First-principles data

Fe5Ti2WO12 (iron titanium tungsten oxide) (space group No. 1) / r2SCAN+U / unit-cell volume 216.6 Å³ / number of formula units Z 1 / volume per atom 10.83 Å³
ScAlN2 (scandium aluminum nitride) (space group No. 115) / PET-OMat-S+D3(BJ) (machine-learned potential) / unit-cell volume 49.19 Å³ / number of atoms in the cell 4
V2MoAu intermetallic (space group No. 129) / DFT-PBEsol / unit-cell volume (8 atoms) 116.4 Å³
WMo2S6 (tungsten molybdenum sulfide) (space group No. 8) / GFN1-xTB (tight binding) / unit-cell volume 311.9 Å³ / number of formula units Z 2
ZnTa2O5 (zinc tantalum oxide) (space group No. 15) / DFT (r2SCAN) / unit-cell volume 371.8 Å³ / number of formula units Z 4
MoPdNi4 intermetallic (space group No. 216) / hybrid DFT (HSE06) / unit-cell volume 281.2 Å³ / number of formula units Z 4 / volume per atom 11.72 Å³
monoclinic TaNi3 / DFT (r2SCAN) / unit-cell volume (Z = 4) 192.8 Å³ / volume per atom 12.05 Å³
cubic Laves phase TaCr2 / optB88-vdW / unit-cell volume 329.3 Å³ / number of formula units Z 8